HfNb2Ga (space group Cmcm) was studied in DFT-r2SCAN, where its cell volume (Z = 4) equals 293.8 Å³. Within OFR2, LiCu3 (space group Pm-3m) is found to have a cell volume of 45.69 Å³, a number of formula units Z of 1 and a volume per atom of 11.42 Å³. Within PET-MAD-S 1.6 (machine-learned potential), Sc2YN3 (space group C2/m) is found to have a cell volume of 299.5 Å³ and a number of formula units Z of 4. Within DFT-r2SCAN, triclinic Li4Ta7Nb5O32 (space group P1) is found to have a cell volume (48 atoms) of 549.5 Å³ and a volume per atom of 11.45 Å³. rhombohedral BeHgS2 (space group R3m) was studied in DFT-HSE06, where its cell volume (hexagonal axes) equals 235.2 Å³ and its number of atoms in the cell equals 12. Within DFT-PBEsol, wurtzite-stannite Cu2CdSiSe4 is found to have a cell volume (16 atoms) of 350.5 Å³ and a volume per atom of 21.91 Å³. orthorhombic CuMgNiCoSe4 (space group Cmm2) was studied in r2SCAN+rVV10, where its cell volume (64 atoms) equals 1248 Å³. Within PET-OMat-S (machine-learned potential), HfSnS3O (space group Cm) is found to have a cell volume (24 atoms) of 514.0 Å³. orthorhombic Cd2Hg3Se2Te3 (space group Imm2) was studied in Stillinger-Weber (force field), where its cell volume equals 627.0 Å³ and its number of formula units Z equals 2. rhombohedral Y4P2S (space group R-3m) was studied in DFT-r2SCAN, where its cell volume (hexagonal axes, Z = 3) equals 516.0 Å³. Within DFT-r2SCAN, rhombohedral GeC (space group R-3m) is found to have a cell volume (hexagonal axes) of 148.1 Å³ and a number of atoms in the cell of 12. tetragonal RuCoAl2 (space group P4/mmm) was studied in DFT-PBEsol, where its cell volume equals 49.46 Å³ and its number of formula units Z equals 1. Ti3Mo3CN2 (space group P31m) was studied in DFT-r2SCAN, where its cell volume (Z = 1) equals 110.5 Å³. orthorhombic BaCu4Se2S (space group Cmcm) was studied in DFT-r2SCAN, where its cell volume (32 atoms) equals 619.2 Å³. Within DFT-r2SCAN, cubic Li2PdAu (space group Fm-3m) is found to have a cell volume (16 atoms) of 217.3 Å³. hexagonal CaMg6Pr (space group P-6m2) was studied in MACE-MPA-0 (machine-learned potential), where its cell volume (8 atoms) equals 213.4 Å³ and its volume per atom equals 26.68 Å³.